DFT results

Calculations on ScAuGe in F-43m with r2SCAN yield a volume of the unit cell (12 atoms) of 242.3 Å³.
Calculations on sodium iodide in Fm$\bar{3}$m, cubic with PBE yield a volume of the unit cell of 279.3 Å³, a number of formula units Z of 4 and a volume per atom of 34.91 Å³.
With r2SCAN, we obtain for cobalt tellurite in Pbca, orthorhombic a volume of the unit cell of 568.4 Å³ and a number of formula units Z of 8.
With r2SCAN, we obtain for CaCuH$_2$ (calcium copper hydride) in P4/mmm, tetragonal a volume of the unit cell of 44.36 Å³ and a number of atoms in the cell of 4.
Calculations on Al$_5$Bi$_6$IrO$_{36}$Te$_6$ in P321, trigonal with r2SCAN yield a volume of the unit cell of 678.8 Å³ and a number of formula units Z of 1.
With PBEsol, we obtain for CaCo$_2$ZrO$_6$ (calcium cobalt zirconium oxide) in R32, rhombohedral a volume of the unit cell (hexagonal axes, Z = 3) of 288.4 Å³.
Calculations on Hf2Zn3In3 in Pmmm with r2SCAN yield a volume of the unit cell (8 atoms) of 149.7 Å³ and a volume per atom of 18.71 Å³.
Calculations on AlGaTe$_3$ (aluminum gallium telluride) in Cmc2$_1$, orthorhombic with r2SCAN+D3(BJ) yield a volume of the unit cell of 585.2 Å³ and a number of atoms in the cell of 20.
With PET-MAD-S 1.6 (machine-learned potential), we obtain for chalcopyrite BeGeN$_2$ a volume of the unit cell (Z = 4) of 146.8 Å³.
With r2SCAN, we obtain for intermetallic NbPtCu$_4$ in F$\bar{4}$3m, cubic a volume of the unit cell (Z = 4) of 308.4 Å³ and a volume per atom of 12.85 Å³.
With HSE06, we obtain for Cs$_4$Zn$_7$Sn$_6$Sb$_{10}$ (cesium zinc tin antimonide) in R3c, rhombohedral a volume of the unit cell (hexagonal axes) of 5109 Å³ and a number of atoms in the cell of 162.
With PET-OMAD-S (machine-learned potential), we obtain for O$_3$SSr$_4$ in Pm$\bar{3}$m, cubic a volume of the unit cell (Z = 1) of 157.8 Å³.
With r2SCAN+rVV10, we obtain for BrClCr$_2$S$_2$ in Pmm2, orthorhombic a volume of the unit cell of 126.4 Å³ and a number of formula units Z of 1.
Calculations on Al$_2$B$_3$Sb$_5$ in I$\bar{4}$m2, tetragonal with PBE yield a volume of the unit cell of 456.3 Å³, a number of atoms in the cell of 20 and a volume per atom of 22.82 Å³.
Calculations on PbCdSe$_2$ (lead cadmium selenide) in R3m, rhombohedral with SevenNet-l3i5 (machine-learned potential) yield a volume of the unit cell (hexagonal axes) of 418.4 Å³ and a number of formula units Z of 3.
With EAM (force field), we obtain for W4Ti in R-3m a volume of the unit cell (hexagonal axes) of 243.8 Å³ and a number of formula units Z of 3.
With PBEsol, we obtain for intermetallic TiRu$_2$Al in P4/mmm, tetragonal a volume of the unit cell (Z = 1) of 54.51 Å³.
Calculations on Cu$_2$Ti$_5$O$_{11}$ (copper titanium oxide) in P$\bar{1}$, triclinic with r2SCANh yield a volume of the unit cell of 462.6 Å³ and a number of atoms in the cell of 36.
Calculations on CO$_4$Si in P$\bar{3}$m1, trigonal with r2SCAN yield a volume of the unit cell (12 atoms) of 163.8 Å³.
Calculations on intermetallic Li$_3$Al$_2$ in R$\bar{3}$m, rhombohedral with r2SCAN yield a volume of the unit cell (hexagonal axes, 15 atoms) of 242.7 Å³ and a volume per atom of 16.18 Å³.
With r2SCAN0, we obtain for cesium dihydrogen phosphate in P2$_1$/m, monoclinic a volume of the unit cell (16 atoms) of 230.1 Å³.
Calculations on Ti5Co in P4/mmm with HSE06 yield a volume of the unit cell (Z = 1) of 96.47 Å³.
With M06-SX, we obtain for chalcopyrite zinc tin nitride a volume of the unit cell (Z = 4) of 213.5 Å³.
With r2SCAN, we obtain for GdPtGe (gadolinium platinum germanide) in Pnma, orthorhombic a volume of the unit cell (Z = 4) of 237.4 Å³.
Calculations on intermetallic Sr$_3$Au$_2$Sn$_2$Pb$_2$ in Cm, monoclinic with PBEsol yield a volume of the unit cell of 517.2 Å³ and a number of formula units Z of 2.
With r2SCAN, we obtain for AgCu$_2$PSe$_4$ in I$\bar{4}$2m, tetragonal a volume of the unit cell (Z = 2) of 348.0 Å³ and a volume per atom of 21.75 Å³.
With PBE+D3(BJ), we obtain for SSeW in P$\bar{3}$m1, trigonal a volume of the unit cell (6 atoms) of 111.7 Å³.
Calculations on intermetallic RhNiCu$_2$ in Pmm2, orthorhombic with LDA (remark: doubtful) yield a volume of the unit cell of 45.66 Å³ and a number of formula units Z of 1.
With HSE06, we obtain for Mg2Zn2Se3Te in Cm a volume of the unit cell of 421.2 Å³ and a number of atoms in the cell of 16.
Calculations on Ga$_2$Mg$_2$S$_2$Se$_3$ in P$\bar{3}$m1, trigonal with r2SCAN+D3(BJ) yield a volume of the unit cell of 197.0 Å³ and a number of formula units Z of 1.
With HSE06+D3(BJ), we obtain for bismuth selenochloride in P2$_1$/m, monoclinic a volume of the unit cell of 171.0 Å³, a number of formula units Z of 2 and a volume per atom of 28.50 Å³.
Calculations on intermetallic LiScPdAl in F$\bar{4}$3m, cubic with r2SCAN yield a volume of the unit cell of 255.7 Å³, a number of atoms in the cell of 16 and a volume per atom of 15.98 Å³.